Calculated properties

Formula; Symmetry; Method; Energy above the ground-state hull [meV atom⁻¹]; Energy of cohesion [eV/atom]; N(EF) [per eV per atom]; Sommerfeld parameter γ from the bare DOS at EF [mJ/(mol K²)]; ρ [g/cc]
La2Ni3Zn2; C2/m; DFT-r2SCAN; 43; 3.85; 0.48; 7.91; 6.98
Ni2ZnGa; P4/mmm; DFT-r2SCAN; 15; 3.72; 0.50; 4.72; 8.92